DFT results

crystal & space group & functional & real part ε$_{1}$ of the complex permittivity for 633 nm light & imaginary permittivity ε″ at 633 nm \\
\hline
In2Ga5 & C2/m & r²SCAN & -39 & 33 \\
Y3MgPd2 & P4/mmm & r²SCAN & -5.0 & 9.5 \\
NbTi$_{4}$N$_{5}$ & C2/m, no. 12 & r²SCAN & -13 & 3.5 \\
AlScB$_{4}$ & Cmmm, no. 65 & r²SCAN & 1.4 & 13 \\
Au$_{4}$Cu$_{5}$Ta & P4/mmm, no. 123 & r²SCAN & -6.7 & 17 \\
ErCu4Au & F-43m & r²SCAN & 3.9 & 11 \\
Pt$_{2}$Ca$_{2}$Ge$_{3}$ & Cmcm, no. 63 & r²SCAN & 9.2 & 16 \\
In$_{6}$Cu$_{4}$Y & I$\bar{4}$2m, no. 121 & r²SCAN & -14 & 35 \\
Y8C3O2 & C2/m & r²SCAN & 4.3 & 10 \\
Pd$_{2}$IrCr & P4/mmm, no. 123 & r²SCAN & -16 & 19 \\
IrMoHf$_{2}$ & Fm$\bar{3}$m, no. 225 & r²SCAN & 5.9 & 25 \\
La2MgIr3Ge4 & P-4m2 & r²SCAN & -2.3 & 11 \\
Al$_{4}$Zn$_{3}$Ag$_{2}$ & P3m1, no. 156 & r²SCAN & -49 & 20 \\
Cu$_{3}$Rh$_{2}$Sc$_{4}$ & C2/m, no. 12 & r²SCAN & -3.8 & 13 \\
PtCo$_{2}$Hf$_{5}$ & I4/mcm, no. 140 & r²SCAN & -1.5 & 24 \\
Pd$_{4}$IrY$_{5}$ & P4/mmm, no. 123 & r²SCAN & -5.8 & 9.2 \\
Rh$_{4}$Mg$_{4}$Ca$_{3}$ & Immm, no. 71 & r²SCAN & -3.9 & 16 \\
SnCoZr & P$\bar{6}$2m, no. 189 & r²SCAN & 14 & 29 \\
Ca2Pd4CuAs3 & P-4m2 & r²SCAN & -3.1 & 13 \\
Bi$_{3}$GaPd$_{12}$ & P4/mmm, no. 123 & r²SCAN & -3.7 & 38 \\
Hf$_{2}$BTe & R$\bar{3}$m, no. 166 & r²SCAN & 7.2 & 13 \\
Ga$_{2}$Y$_{5}$B$_{8}$ & P4/mbm, no. 127 & r²SCAN & 2.6 & 17 \\
Mg15In4Ga & P4/mmm & r²SCAN & -28 & 17 \\
GaZn$_{2}$Ir$_{2}$NiZr$_{3}$ & Amm2, no. 38 & r²SCAN & 6.0 & 23 \\